Computed values

Fe2Ru9Cu in #123
functional: PBEsol+DMFT
electronic specific heat coefficient C_el/T: 53.56 mJ/(mol K²)